As2Zn in I4_122, #98
functional: PBEsol+D3(BJ)
remark: doubtful: it includes the strain energy of another functional's geometry
energy relative to the P-3m1 structure: -80.54 meV/atom